DFT results

When Ca$_8$As$_3$PI$_4$ [R-3m, #166] is calculated with r2SCAN+rVV10, the cell volume (hexagonal axes) is 1446 Å³ and the number of atoms in the cell is 48.
When Ge$_4$Se$_3$Te [Cmmm, #65] is calculated with HSE12, the cell volume is 372.0 Å³, the number of formula units Z is 2 and the volume per atom is 23.25 Å³.
We ran PET-OMAD-S (machine-learned potential) on chalcopyrite CdSnP$_2$ and found that its cell volume (Z = 4) is 400.8 Å³.
When In$_4$NSb$_3$ [R3m, #160] is calculated with r2SCAN+SOC, the cell volume (hexagonal axes) is 719.9 Å³ and the number of formula units Z is 3.